Computed values

r2SCAN gives LaYAg₂O₂ [Imma, No. 74] a volume of the unit cell of 476.3 Å³, a number of atoms in the cell of 24 and a volume per atom of 19.84 Å³.